| crystal | symmetry | method | result |
|---|---|---|---|
| IrCoSi | P4/nmm | GGA-PBEsol | conventional cell volume 72.66 Å³; number of formula units Z 2 |
| GdNi2P2 | I4/mmm | r2SCAN meta-GGA | volume of the unit cell 141.2 Å³; number of atoms in the cell 10; volume per atom 14.12 Å³ |